- GeSi7C2 in R3m, under 2 GPa: MACE-MPA-0 (machine-learned potential) frequency of the lowest Γ-point optical mode (negative values denote imaginary frequencies) 66.39 1/cm
- Hf2Si2N2O5 glass, F-on-N substitution (F_N), mean of the individual site values: hybrid DFT (HSE06) (remark: this method failed its lab check in oxides; a learned potential made the glass; only 3 of 6 sites gave a value) effective Hubbard correlation energy U of the defect in the +1 charge state -0.47 eV
- ZrNb7 in R-3m, (01-12) surface: DFT (r2SCAN) work function 4.41 eV
- AgZn2AlS4 in I-42m: DFT-PBEsol frequency of the lowest Γ-point optical mode (negative values denote imaginary frequencies) 57.38 1/cm, mean high-frequency relative permittivity 6.189, static refractive index n(0) averaged over directions 2.488, optical anisotropy Δn (n_e − n_o) -0.022
- Ag6InSb in P-6m2: DFT (r2SCAN) ΔE_f 0.01 eV/atom
- RuAu3 in Cmmm: DFT-PBEsol frequency of the lowest Γ-point optical mode (negative values denote imaginary frequencies) 46.99 1/cm
- NiAl(110)/Al2O3(11−20) (corundum structure) stack: r2SCAN+rVV10 with HSE06 band edges Schottky barrier to the conduction band 3.33 eV
- LuAuOS in Cmme: hybrid DFT (HSE06) calculated bandgap energy 0.95 eV
- Sn20In13.9Si1.8O64.3 glass: r2SCAN+rVV10 (remark: a learned potential made the glass) electronic contribution to the dielectric constant 4.25, ε_s 14.9
- Sr2Pd5Ge3 in Ibam: DFT (r2SCAN) bare plasma frequency ω_pl 3.05 eV, rms electron group velocity at E_F 4.00 ×10⁵ m/s, ρλ 23.1 ×10⁻¹⁶ Ω m², plasma frequency along the direction where it is lowest 2.42 eV, largest principal plasma frequency 3.95 eV, ρ_0λ along the best axis 14.5 ×10⁻¹⁶ Ω m²
- MgCdZnO3 in P63mc: DFT (r2SCAN) frequency of the lowest Γ-point optical mode (negative values denote imaginary frequencies) 35.15 1/cm, average κ_L at 300 K 15.17 W/(m·K), lattice thermal conductivity perpendicular to the c axis at 300 K 18.72 W/(m·K), lattice thermal conductivity parallel to c (300 K) 8.086 W/(m·K), isotropic average of the lattice thermal conductivity tensor at 300 K in the absence of isotopic disorder 16.05 W/(m·K)
- Li3Sr2IrO6 in P-1: DFT (r2SCAN) hull distance 106 meV per atom, E_coh 4.74 eV/atom, calculated density 5.37 g/cm^3, spin-orbit-corrected formation energy per atom -2.037 eV/atom